{"compound": "pilsenite (Bi4Te3)", "space_group": "R-3m, rhombohedral", "system": "T/K = 300", "method": "r2SCAN+rVV10", "median τ of heat-carrying phonons along the direction of lowest κ [ps]": 20}